r²SCAN+rVV10 predicts that YSbSe3 (space group P21/m) has a d_NN(Sb–Se) of 2.64 Å and a d_NN(Y–Se) of 2.84 Å.
r²SCAN+rVV10 predicts that Ag2ZnSiTe4 (space group I-42m) (at T = 300 K) has a 50% thermal conductivity accumulation frequency of 30 1/cm and a 90% thermal conductivity accumulation frequency of 84 1/cm.
DFT (r2SCAN) predicts that SrLi2Pd (space group Cmcm) has an average volume per atom of 23.6 Å3/atom.
r²SCAN+U+rVV10 gives MnF4 (space group P42/mnm) an electron effective mass along the c axis of 0.45 m0.
DFT (r2SCAN) predicts that LaAu11Al (space group C2/m) has a σ_abs/V for a small spherical nanoparticle in water at λ = 400–700 nm of 23 μm²/μm³ and a σ_abs/V for a small spherical nanoparticle in water at λ = 700–1350 nm of 3.6 μm²/μm³.
DFT (r2SCAN) gives La2Mg4CoPt (space group Amm2) a bulk resistivity times mean free path along the axis where the product is largest of 46.4 ×10⁻¹⁶ Ω m² and a current spin polarisation P of 31 %.
DFT (r2SCAN) gives wurtzite TlAs an E_form of 0.07 eV atom⁻¹.
the Boltzmann equation for a metal (r²SCAN, scaled by Ziman's formula, with PBEsol's spin-orbit correction) gives Hf2TiC3 (space group P-3m1) a phonon-limited resistivity at 77 K from the Ziman formula (r2SCAN, including any spin-orbit correction) of 0.94 μΩ·cm.
DFT (r2SCAN) gives ordered Si0.5Ge0.1Sn0.4 (space group I-4m2) (P = 8 GPa) an average volume per atom of 23.6 Å3/atom.
hybrid DFT (HSE06) gives the (110) surface of Ag2Sn3Se4 (space group C2/m) (ending in Sn over AgSe, from the bulk band edges) a valence band maximum below the vacuum level of 4.70 eV.
SevenNet-l3i5+D3(BJ) (machine-learned potential) gives C14H20AuF12N2O2 (space group P2/c) a G_Hill of 4.55 GPa, an E_Hill of 11.26 GPa and a ν_H of 0.237.
DFT (r2SCAN) gives LiMg2ReN4 (space group Pmn21) (at T = 600 K) a 50% thermal conductivity accumulation frequency of 72 1/cm and a 90% thermal conductivity accumulation frequency of 211 1/cm.
r²SCAN+rVV10 predicts that CoGaTaS5 (space group P-1) has an average volume per atom of 19.2 Å3/atom.
r²SCAN+rVV10 predicts that InGeF3 (space group P21) has an indium 5s occupation number per atom of 1.8, a band center ε_5s − E_VBM of occupied In states of -1.88 eV, an indium 5p occupation number per atom of 0.6, a band center ε_5p − E_VBM of occupied In states of -3.86 eV, a germanium 4s occupation number per atom of 1.4 and a band center ε_4s − E_VBM of occupied Ge states of -5.08 eV.
DFT (r2SCAN) predicts that NbVP (space group Pnma) has a Bader volume averaged over Nb sites of 14.2 Å³, a Bader volume averaged over V sites of 10.4 Å³ and a Bader volume averaged over P sites of 17.2 Å³.
DFT (PBEsol) gives ScC (space group C2/c) a theoretical band gap of 0.00 eV. When ScC (Fm-3m) is measured, the band gap is 0 eV (a metal, no gap).
r²SCAN+U gives Ni2CrV3(PO4)6 (space group P1) an effective density of states in the valence band at 300 K of 5.5e+20 cm^-3, an energy separation to the next valence band of the same spin of 0.17 eV and an absolute energy difference between the majority- and minority-spin VBMs of 1.76 eV.
DFT (r2SCAN) predicts that a neutral S vacancy defect (next to 4 Ni) in Ni6AgS8 (space group R-3) (30 atoms per supercell) has a density of electronic states g(E) within roughly 0.4 eV on either side of the Fermi level of 0.509 states/eV per atom.
G0W0 with the Bethe-Salpeter equation (from r²SCAN) predicts that trirutile Al2TeO6 has a theoretical optical bandgap at the G0W0/BSE level of 4.79 eV, an energy of the lowest-lying direct excitonic state at the G₀W₀+BSE level of 4.79 eV and a theoretical exciton binding energy E_b accounted for in the optical band gap of 0.50 eV.
SevenNet-0 (machine-learned potential) predicts that NdCuO3 (space group Pm-3m) has a lowest zone-center optical phonon frequency (negative if imaginary) of -57.74 1/cm.
r²SCAN+rVV10 predicts that Ba3NiAu (space group C2/m) has a net magnetization of 0.00 Bohr magnetons per atom.
hybrid DFT (HSE06) gives Nb8Re (space group I4/mmm) an average volume per atom of 17.4 Å3/atom.
DFT (r2SCAN) predicts that D019 Ti3In (at T = 300 K) (remark: metallic, and in good metals electrons carry most of the heat; the lattice part leaves out scattering by electrons, so may be too high) has an electron thermal conductivity k_e at 300 K (WF law) of 10 W m-1 K-1, an a-axis phonon thermal conductivity κ_ph of 7.6 W m-1 K-1, a κ_lat (b axis) of 7.6 W m-1 K-1 and a κ_L along c of 12 W m-1 K-1.
r²SCAN+SOC predicts that TiMnFeGa (space group F-43m) has an orbital magnetic moment of titanium with spins along the a axis of -0.017 Bohr magnetons, an orbital magnetic moment of manganese with spins along the a axis of 0.009 Bohr magnetons and an orbital magnetic moment of iron with spins along the a axis of 0.050 Bohr magnetons.